DFT results

Formula  Space group  Case  Functional  Result
Sc4Ir2Ga  R-3m  -  r2SCAN meta-GGA  volume-specific absorption cross-section σ_abs/V of a small sphere in H₂O (400–700 nm) 15 μm²/μm³; volume-specific absorption cross-section σ_abs/V of a small sphere in H₂O (700–1350 nm) 6.1 μm²/μm³
tetragonal ordered Mg0.25Hg0.25Zn0.5Se  P-4m2  (001) in-plane biaxial strain of -4.5%  r2SCAN+SOC  mean atomic volume 24.2 A^3/atom